Calculated properties

- SrCl2(111)/WS2(0001) heterostructure, coincidence cell 2: r2SCAN+rVV10 with HSE06 band edges valence band offset of SrCl2 with respect to WS2 -2.79 eV, conduction band offset of SrCl2 with respect to WS2 2.36 eV
- Pm-3m BaZrO3(100) on Pa-3 PtP2(100): r2SCAN+rVV10 with HSE06 band edges valence band offset of BaZrO3 with respect to PtP2 -2.18 eV, conduction band offset of BaZrO3 with respect to PtP2 0.738 eV
- I4/mmm SnF4(001) on P63mc CdS(10-10): r2SCAN+rVV10 with HSE06 band edges valence band offset of SnF4 with respect to CdS -4.93 eV, conduction band offset of SnF4 with respect to CdS -1.57 eV
- Sr3SiO(010)/GaF3(01-12) heterostructure, coincidence cell 2: r2SCAN+rVV10 with HSE06 band edges valence band offset of Sr3SiO with respect to GaF3 6.55 eV, conduction band offset of Sr3SiO with respect to GaF3 -0.530 eV
- ZnSe(100)/BiOCl(001) heterostructure: r2SCAN+rVV10 with HSE06 band edges valence band offset of ZnSe with respect to BiOCl 2.74 eV, conduction band offset of ZnSe with respect to BiOCl 1.72 eV
- P4/nmm BaHCl(001) on F-43m GaAs(110): r2SCAN+rVV10 with HSE06 band edges valence band offset of BaHCl with respect to GaAs -1.34 eV, conduction band offset of BaHCl with respect to GaAs 1.79 eV
- AgGaTe2(101)/CsAgO(110) heterostructure: r2SCAN+rVV10 with HSE06 band edges valence band offset of AgGaTe2 with respect to CsAgO 0.79 eV, conduction band offset of AgGaTe2 with respect to CsAgO -0.88 eV
- R-3 ZnPtF6(01-12) on R-3m RbLuSe2(10-14): r2SCAN+rVV10 with HSE06 band edges valence band offset of ZnPtF6 with respect to RbLuSe2 -3.12 eV, conduction band offset of ZnPtF6 with respect to RbLuSe2 -1.50 eV
- KHoS2(10-14)/As2Se3(010) heterostructure: r2SCAN+rVV10 with HSE06 band edges (remark: 4f levels left out) valence band offset of KHoS2 with respect to As2Se3 -0.173 eV, conduction band offset of KHoS2 with respect to As2Se3 1.04 eV
- Li3P(0001)/WS2(0001) heterostructure: r2SCAN+rVV10 with HSE06 band edges valence band offset of Li3P with respect to WS2 0.935 eV, conduction band offset of Li3P with respect to WS2 0.716 eV
- GaAs(110)/Rb2SnCl6(110) heterostructure: r2SCAN+rVV10 with HSE06 band edges valence band offset of GaAs with respect to Rb2SnCl6 3.02 eV, conduction band offset of GaAs with respect to Rb2SnCl6 0.55 eV
- Y2Si2O7(110)/AlSb(110) heterostructure: r2SCAN+rVV10 with HSE06 band edges valence band offset of Y2Si2O7 with respect to AlSb -4.07 eV, conduction band offset of Y2Si2O7 with respect to AlSb 0.993 eV
- NaBr(110)/Li2Se(110) heterostructure: r2SCAN+rVV10 with HSE06 band edges valence band offset of NaBr with respect to Li2Se -1.94 eV, conduction band offset of NaBr with respect to Li2Se -0.282 eV
- TiO2(110) [P42/mnm]/ScVO4(101) heterostructure, coincidence cell 3: r2SCAN+rVV10 with HSE06 band edges valence band offset of TiO2 with respect to ScVO4 0.178 eV, conduction band offset of TiO2 with respect to ScVO4 -0.587 eV
- BeSiN2(010)/InSe(0001) [P63/mmc] heterostructure: r2SCAN+rVV10 with HSE06 band edges valence band offset of BeSiN2 with respect to InSe -1.51 eV, conduction band offset of BeSiN2 with respect to InSe 3.87 eV
- K2PdCl6(100)/CaSc2O4(001) heterostructure: r2SCAN+rVV10 with HSE06 band edges valence band offset of K2PdCl6 with respect to CaSc2O4 -0.43 eV, conduction band offset of K2PdCl6 with respect to CaSc2O4 -3.49 eV
- MgF2(110)/YCuS2(100) heterostructure: r2SCAN+rVV10 with HSE06 band edges valence band offset of MgF2 with respect to YCuS2 -5.40 eV, conduction band offset of MgF2 with respect to YCuS2 1.58 eV
- SrAl4O7(110)/CaAl4O7(110) heterostructure, coincidence cell 2: r2SCAN+rVV10 with HSE06 band edges valence band offset of SrAl4O7 with respect to CaAl4O7 0.151 eV, conduction band offset of SrAl4O7 with respect to CaAl4O7 -0.137 eV
- KNdTe2(10-11)/Cu2HgSiTe4(110) heterostructure: r2SCAN+rVV10 with HSE06 band edges (remark: 4f levels left out) valence band offset of KNdTe2 with respect to Cu2HgSiTe4 -0.202 eV, conduction band offset of KNdTe2 with respect to Cu2HgSiTe4 0.693 eV
- P63mc ZnO(10-10) on P-1 HfZrO4(101) [baddeleyite (-101)]: r2SCAN+rVV10 with HSE06 band edges valence band offset of ZnO with respect to HfZrO4 0.27 eV, conduction band offset of ZnO with respect to HfZrO4 -2.58 eV
- BaTe(100)/KInTe2(110) heterostructure: r2SCAN+rVV10 with HSE06 band edges valence band offset of BaTe with respect to KInTe2 -0.561 eV, conduction band offset of BaTe with respect to KInTe2 -0.127 eV
- BaF2(111)/cubic ZnS(110) heterostructure: r2SCAN+rVV10 with HSE06 band edges valence band offset of BaF2 with respect to ZnS -3.65 eV, conduction band offset of BaF2 with respect to ZnS 1.78 eV
- TeO3(11-20)/AgGaTe2(110) heterostructure: r2SCAN+rVV10 with HSE06 band edges valence band offset of TeO3 with respect to AgGaTe2 -3.34 eV, conduction band offset of TeO3 with respect to AgGaTe2 -1.25 eV
- KMgF3(100)/Ba2NF(10-14) heterostructure: r2SCAN+rVV10 with HSE06 band edges valence band offset of KMgF3 with respect to Ba2NF -5.76 eV, conduction band offset of KMgF3 with respect to Ba2NF 2.20 eV
- Fm-3m PbTe(100) on I-4 ZnGa2S4(100): r2SCAN+rVV10 with HSE06 band edges valence band offset of PbTe with respect to ZnGa2S4 1.94 eV
- Nb2O5(100)/Zn2PN3(100) heterostructure: r2SCAN+rVV10 with HSE06 band edges valence band offset of Nb2O5 with respect to Zn2PN3 -1.59 eV, conduction band offset of Nb2O5 with respect to Zn2PN3 -1.69 eV
- AcBr3(10-10)/hexagonal MoTe2(0001) heterostructure: r2SCAN+rVV10 with HSE06 band edges valence band offset of AcBr3 with respect to MoTe2 -2.63 eV, conduction band offset of AcBr3 with respect to MoTe2 1.09 eV
- RuSe2(100)/InP(110) heterostructure, coincidence cell 2: r2SCAN+rVV10 with HSE06 band edges valence band offset of RuSe2 with respect to InP -0.336 eV, conduction band offset of RuSe2 with respect to InP -0.492 eV
- SrTe(100)/WSe2(0001) heterostructure: r2SCAN+rVV10 with HSE06 band edges valence band offset of SrTe with respect to WSe2 0.410 eV, conduction band offset of SrTe with respect to WSe2 1.19 eV
- CdSnP2(110)/CdGeAs2(110) heterostructure: hybrid DFT (HSE06) (remark: not checked against measurements) valence band offset of CdSnP2 with respect to CdGeAs2 -0.37 eV, conduction band offset of CdSnP2 with respect to CdGeAs2 0.38 eV
- C2/c NdNbO4(110) on P41212 SiO2(001): r2SCAN+rVV10 with HSE06 band edges (remark: 4f levels left out) valence band offset of NdNbO4 with respect to SiO2 1.26 eV, conduction band offset of NdNbO4 with respect to SiO2 -1.11 eV
- AgTcO4(001)/Si(100) heterostructure: r2SCAN+rVV10 with HSE06 band edges valence band offset of AgTcO4 with respect to Si -2.01 eV, conduction band offset of AgTcO4 with respect to Si -0.613 eV